{"formula": "monoclinic Na2Li2RhO4", "sg": "C2/m", "xc": "DFT-r2SCAN", "density [g/cm³]": 3.810, "mean distance to the nearest neighbour [Å]": 2.002, "lattice constant a [Å]": 10.56, "lattice constant b [Å]": 3.134, "lattice constant c [Å]": 7.621, "β of the conventional cell [°]": 128.4}